tetragonal Mg15PtO16 (space group P4_2/mmc) by r2SCAN0 -> magnetic moment per atom 0.00 μB/atom
rhombohedral MgMnIr2 (space group R-3m) by v2-sregTM -> magnetic moment per atom 0.00 μB/atom
tetragonal PdPt2Cu (space group P4/mmm) by r2SCAN meta-GGA -> magnetic moment per atom 0.12 μB/atom
tetragonal Sc4TaCo5 (space group P4/mmm) by r2SCAN meta-GGA -> magnetic moment per atom 0.00 μB/atom
cubic V6PdGe (space group Pm-3) by r2SCAN meta-GGA -> magnetic moment per atom 0.00 μB/atom
HfZrAu2Ga2 (space group P-6m2) by r2SCAN meta-GGA -> magnetic moment per atom 0.00 μB/atom
tetragonal MnFe2Co3 (space group P4/mmm) by OFR2 -> magnetic moment per atom 2.31 μB/atom
cubic TiTaMn4 (space group F-43m) by GGA-PBEsol -> magnetic moment per atom 0.34 μB/atom
orthorhombic Co3Pt2PdNi2 (space group Pmmm) by optB88-vdW -> magnetic moment per atom 0.99 μB/atom
KAu3GeS4 (space group P212121) by r2SCAN meta-GGA -> magnetic moment per atom 0.00 μB/atom
columbite CoNb2O6 by RPBE -> magnetic moment per atom 0.33 μB/atom
rhombohedral FeV6Sb3O24 (space group R3) by r2SCAN+U -> magnetic moment per atom 0.15 μB/atom
tetragonal CuMg14ZnO16 (space group P4/mmm) by r2SCAN meta-GGA -> magnetic moment per atom 0.00 μB/atom
MnGaAl (space group Amm2) by r2SCAN meta-GGA -> magnetic moment per atom 0.00 μB/atom
MnCo4Pt (space group P2/m), +4.5% uniaxial strain along [100] by TM -> magnetic moment per atom 1.72 μB/atom
orthorhombic BaEu2NiO5(100) surface (space group Immm), 7.5 Å thick film by GGA-PBEsol -> magnetic moment per atom 1.44 μB/atom
monoclinic MnGe13Si17P (space group Pm) by r2SCAN meta-GGA -> magnetic moment per atom 0.00 μB/atom
monoclinic Mo3Te5 (space group C2/m) by r2SCAN+rVV10 -> magnetic moment per atom 0.00 μB/atom
tetragonal MgGe2Se5 (space group I4/mmm) by r2SCAN+rVV10 -> magnetic moment per atom 0.00 μB/atom
monoclinic Hf2V2C3 (space group C2/m) by r2SCAN meta-GGA -> magnetic moment per atom 0.00 μB/atom
orthorhombic BiMg2O4 (space group Pmna) by r2SCAN meta-GGA -> magnetic moment per atom 0.00 μB/atom
cubic NpAl3 (space group Pm-3m) by r2SCAN meta-GGA -> magnetic moment per atom 0.00 μB/atom
Y5Ge2O12 (space group C2/m) by r2SCAN meta-GGA -> magnetic moment per atom 0.05 μB/atom
Mn3RhPt12 (space group P4/mmm) by r2SCAN meta-GGA -> magnetic moment per atom 0.12 μB/atom